First-principles data

HfN6Re3 (P6_3/mcm, No. 193) by PBEsol -> calculated bandgap energy 0.0 eV
ordered Al2Se0.5S2.5 (C2, No. 5) by HSE06 -> calculated bandgap energy 3.1 eV